First-principles data

At the HSE06 level, Cu2GaMnSe4 [Fmm2] (remark: another spin order may be lower) shows a net moment m per formula unit of 4.0 μ_B.
At the r²SCAN level, HfZrTiSi4SbSe [Cmcm] shows a net moment m per formula unit of 0.00 μ_B.
At the r²SCAN+rVV10 level, RuPd3P5 [C2/c] shows a net moment m per formula unit of 0.00 μ_B.
At the r²SCAN level, HfRhGe [P-62m] shows a net moment m per formula unit of 0.00 μ_B.
At the HSE06 level, Mn2Au4Cu3 [C2/m] shows a net moment m per formula unit of 9.17 μ_B.
At the r²SCAN+rVV10 level, MgSiTe5 [I-4] shows a net moment m per formula unit of 0.00 μ_B.
According to HSE06, NaCd26Se26At [F-43m] has a net moment m per formula unit of 0.00 μ_B.
At the r²SCAN level, AgHg2AsCl2 [I-42d] shows a net moment m per formula unit of 0.00 μ_B.